crystal, space group, method, resistivity times mean free path along worst axis [×10⁻¹⁶ Ω m²]
Mg2Hf2Zr, I4/mmm, r2SCAN meta-GGA, 48.3
Sc2HfAs3, I4/mmm, r2SCAN meta-GGA, 20.2